Calculated properties

Task: estimate the DFT-PBEsol result for HfFeSi in Pnma.
Answer: density 10.28 g/cm³ and DOS at E$_F$ 0.37 per eV per atom

Q: What does r2SCAN+rVV10 give for I$_2$Sn in Pnma, No. 62?
A: The ΔH$_f$ is -0.5 eV/atom.
Experiment gives I2Sn (C2/m) a formation enthalpy of -34 kcal/mol.

Task: estimate the r2SCAN+U result for Mn$_2$NiO$_6$Os in P1, No. 1.
Answer: volume 11 Å3/atom

Q: What does r2SCAN+U give for RbSrCo2O4 in I-4?
A: The largest atomic magnetic moment is 2.79 μB, the μ_0M_s is 0.10 T and the min(E$_{non}$-FM) − E$_{FM}$ is -100 meV per magnetic atom.

Task: estimate the r2SCAN+rVV10 result for NNbS in P2$_1$/m, No. 11.
Answer: density 4.45 g/cm³ and energy of cohesion 5.92 eV/atom

Q: What does r2SCAN+U give for Ba2CoUO6 in Fm-3m (remark: the magnetic order is undecided)?
A: The largest atomic magnetic moment is 2.61 μB, the μ_0M_s is 0.00 T and the min(E$_{non}$-FM) − E$_{FM}$ is 0.0 meV per magnetic atom.

Q: What does r2SCAN+rVV10 give for Se$_4$SnSr$_3$ in R3m, No. 160?
A: The magnetic moment is 0.0 μB per atom.

Q: What does VASP (PBEsol with hybrid band edges) give for SnSe doped to 10^19.4 cm⁻³ with sodium and grown at 400 °C with the anion chemical potential a fraction 1 of the way from the anion-poor to the anion-rich limit?
A: The log10 hole carrier concentration (cm-3) is 19.40, the common logarithm of the compensating charge per cubic centimetre is 13.96, the log10 of the solid solubility limit in atoms/cm³ is 19.78 and the supersaturation Δμ is -0.115 eV.